Calculated properties

At the r2SCAN level, platinum hafnium silicide (Pt₂HfSi) [Cmcm] shows a Fermi-level DOS projected onto Pt 5d orbitals (per eV per Pt atom) of 0.24, a Fermi-level DOS projected onto Hf 5d orbitals (per eV per Hf atom) of 0.50 and a Fermi-level DOS projected onto Si 3p orbitals (per eV per Si atom) of 0.26.

According to r2SCAN, calcium gold silicide (Ca₂Au₃Si) [Pmm2] has a Fermi-level DOS projected onto Ca 3d orbitals (per eV per Ca atom) of 0.27, a Fermi-level DOS projected onto Au 5d orbitals (per eV per Au atom) of 0.058 and a Fermi-level DOS projected onto Si 3p orbitals (per eV per Si atom) of 0.50.

According to r2SCAN, Ni4ZnSi [C2/m] has a Fermi-level DOS projected onto Ni 3d orbitals (per eV per Ni atom) of 0.59, a Fermi-level DOS projected onto Zn 3d orbitals (per eV per Zn atom) of 0.016 and a Fermi-level DOS projected onto Si 3p orbitals (per eV per Si atom) of 0.25.

According to r2SCAN, intermetallic Sc₈Fe₂Zn [Imm2] has a Fermi-level DOS projected onto Sc 3d orbitals (per eV per Sc atom) of 0.56, a Fermi-level DOS projected onto Fe 3d orbitals (per eV per Fe atom) of 0.46 and a Fermi-level DOS projected onto Zn 3d orbitals (per eV per Zn atom) of 0.007.

At the r2SCAN level, CaAuGa [Pnma] shows a Fermi-level DOS projected onto Ca 3d orbitals (per eV per Ca atom) of 0.33, a Fermi-level DOS projected onto Au 5d orbitals (per eV per Au atom) of 0.076, a Fermi-level DOS projected onto Ga 4s orbitals (per eV per Ga atom) of 0.045 and a Fermi-level DOS projected onto Ga 4p orbitals (per eV per Ga atom) of 0.62.

At the r2SCAN level, intermetallic HfNb [P4/nmm] shows a Fermi-level DOS projected onto Hf 5d orbitals (per eV per Hf atom) of 1.27 and a Fermi-level DOS projected onto Nb 4d orbitals (per eV per Nb atom) of 1.12.

At the r2SCAN level, intermetallic GdGa [Cmcm] shows a Fermi-level DOS projected onto Gd 5d orbitals (per eV per Gd atom) of 0.72, a Fermi-level DOS projected onto Gd 4f orbitals (per eV per Gd atom) of 0.037, a Fermi-level DOS projected onto Ga 4s orbitals (per eV per Ga atom) of 0.011 and a Fermi-level DOS projected onto Ga 4p orbitals (per eV per Ga atom) of 0.48.

According to r2SCAN, calcium silver silicide (Ca₃Ag₂Si₄) [C2/m] has a Fermi-level DOS projected onto Ca 3d orbitals (per eV per Ca atom) of 0.39, a Fermi-level DOS projected onto Ag 4d orbitals (per eV per Ag atom) of 0.064 and a Fermi-level DOS projected onto Si 3p orbitals (per eV per Si atom) of 0.41.

According to r2SCAN, Ir₂Sr₂Ge₂B [C2/m] has a Fermi-level DOS projected onto Sr 4d orbitals (per eV per Sr atom) of 0.25, a Fermi-level DOS projected onto Ir 5d orbitals (per eV per Ir atom) of 0.30, a Fermi-level DOS projected onto Ge 4s orbitals (per eV per Ge atom) of 0.024, a Fermi-level DOS projected onto Ge 4p orbitals (per eV per Ge atom) of 0.30 and a Fermi-level DOS projected onto B 2p orbitals (per eV per B atom) of 0.13.

At the r2SCAN level, yttrium hafnium cobalt telluride (Y₃Hf₃CoTe₂) [P6̄2m] shows a Fermi-level DOS projected onto Y 4d orbitals (per eV per Y atom) of 0.73, a Fermi-level DOS projected onto Hf 5d orbitals (per eV per Hf atom) of 1.02, a Fermi-level DOS projected onto Co 3d orbitals (per eV per Co atom) of 1.12, a Fermi-level DOS projected onto Te 5s orbitals (per eV per Te atom) of 0.001 and a Fermi-level DOS projected onto Te 5p orbitals (per eV per Te atom) of 0.033.

According to r2SCAN, scandium platinum germanide (Sc₅Pt₄Ge₆) [Immm] has a Fermi-level DOS projected onto Sc 3d orbitals (per eV per Sc atom) of 0.47, a Fermi-level DOS projected onto Pt 5d orbitals (per eV per Pt atom) of 0.14, a Fermi-level DOS projected onto Ge 4s orbitals (per eV per Ge atom) of 0.008 and a Fermi-level DOS projected onto Ge 4p orbitals (per eV per Ge atom) of 0.12.

According to r2SCAN, Pd3Ag2 [R-3m] has a Fermi-level DOS projected onto Pd 4d orbitals (per eV per Pd atom) of 1.00 and a Fermi-level DOS projected onto Ag 4d orbitals (per eV per Ag atom) of 0.040.